Simulation summary

| Compound | Symmetry | Theory | Spin splitting ΔEVB [meV] | k-linear spin-splitting coefficient of the valence band [eV Å] | SOC-induced conduction-band spin splitting [meV] | k-linear conduction-band spin-splitting coefficient [eV Å] |
|---|---|---|---|---|---|---|
| monoclinic Th(SO4)(TeO3) | P2_1/c, monoclinic | r²SCAN+SOC | 0.00 | 0.00 | 0.00 | 0.00 |
| monoclinic Sr2Pt(OH)8 | P2_1/c, monoclinic | r²SCAN+SOC | 0.00 | 0.00 | 0.00 | 0.00 |
| hexagonal Sr3Co(CN)3 | P6_3/m, hexagonal | r²SCAN+SOC | 0.00 | 0.00 | 0.00 | 0.00 |
| CaZrF6 | Cmme | r²SCAN+SOC | 0.00 | 0.00 | 0.00 | 0.00 |